Simulation summary

Calculations on trigonal Cs<sub>6</sub>Mn<sub>3</sub>Cl<sub>14</sub> in P3 with r2SCAN+U+rVV10 yield a hole effective density of states (Nv) at 300 K of 9.7e+20 cm⁻³, an energy offset ΔE to the next same-spin valence band of 0.00 eV and an E<sub>VBM</sub> − E<sub>VBM</sub>(opposite spin) of 0.86 eV.
Calculations on monoclinic K<sub>2</sub>NaPbF<sub>8</sub> in P2/m with r²SCAN yield a hole effective density of states (Nv) at 300 K of 1e+21 cm⁻³, an energy offset ΔE to the next same-spin valence band of 0.00 eV and an E<sub>VBM</sub> − E<sub>VBM</sub>(opposite spin) of 0.06 eV.
Calculations on BaPuO3 in Pnma with r²SCAN yield a hole effective density of states (Nv) at 300 K of 3.9e+19 cm⁻³, an energy offset ΔE to the next same-spin valence band of 0.08 eV and an E<sub>VBM</sub> − E<sub>VBM</sub>(opposite spin) of 1.96 eV.
Calculations on monoclinic RbTiVBr<sub>6</sub> in C2/c with r2SCAN+U+rVV10 yield a hole effective density of states (Nv) at 300 K of 1.3e+21 cm⁻³, an energy offset ΔE to the next same-spin valence band of 0.00 eV and an E<sub>VBM</sub> − E<sub>VBM</sub>(opposite spin) of 1.66 eV.
Calculations on orthorhombic Rb<sub>2</sub>CuMnS<sub>4</sub> in Fddd with r2SCAN+rVV10 yield a hole effective density of states (Nv) at 300 K of 8.1e+19 cm⁻³, an energy offset ΔE to the next same-spin valence band of 0.00 eV and an E<sub>VBM</sub> − E<sub>VBM</sub>(opposite spin) of 0.19 eV.
Calculations on trigonal MnScInF<sub>6</sub> in P312 with r2SCAN+U yield a hole effective density of states (Nv) at 300 K of 6.6e+19 cm⁻³, an energy offset ΔE to the next same-spin valence band of 0.53 eV and an E<sub>VBM</sub> − E<sub>VBM</sub>(opposite spin) of 0.41 eV.
Calculations on monoclinic NiB<sub>2</sub>S<sub>4</sub>O<sub>16</sub> in C2/c with r2SCAN+U yield a hole effective density of states (Nv) at 300 K of 1.2e+21 cm⁻³, an energy offset ΔE to the next same-spin valence band of 0.00 eV and an E<sub>VBM</sub> − E<sub>VBM</sub>(opposite spin) of 0.04 eV.
Calculations on monoclinic NaVCl<sub>4</sub> in C2/c with r2SCAN+U+rVV10 yield a hole effective density of states (Nv) at 300 K of 6.8e+19 cm⁻³, an energy offset ΔE to the next same-spin valence band of 0.16 eV and an E<sub>VBM</sub> − E<sub>VBM</sub>(opposite spin) of 0.81 eV.
Calculations on CaCu3Sn4O12 in Im-3 with r²SCAN yield a hole effective density of states (Nv) at 300 K of 5.2e+20 cm⁻³, an energy offset ΔE to the next same-spin valence band of 0.00 eV and an E<sub>VBM</sub> − E<sub>VBM</sub>(opposite spin) of 0.50 eV.
Calculations on Na4Mn2(P2O7)F6 in P2/c with r2SCAN+U yield a hole effective density of states (Nv) at 300 K of 1.3e+21 cm⁻³, an energy offset ΔE to the next same-spin valence band of 0.00 eV and an E<sub>VBM</sub> − E<sub>VBM</sub>(opposite spin) of 0.19 eV.
With r2SCAN+U, we obtain for monoclinic MnV(PO<sub>4</sub>)<sub>2</sub> in P2<sub>1</sub>/m a hole effective density of states (Nv) at 300 K of 1.4e+20 cm⁻³, an energy offset ΔE to the next same-spin valence band of 0.00 eV and an E<sub>VBM</sub> − E<sub>VBM</sub>(opposite spin) of 1.84 eV.
Calculations on K5CmMo4O16 in P2/m with r²SCAN yield a hole effective density of states (Nv) at 300 K of 6.5e+20 cm⁻³, an energy offset ΔE to the next same-spin valence band of 0.06 eV and an E<sub>VBM</sub> − E<sub>VBM</sub>(opposite spin) of 0.60 eV.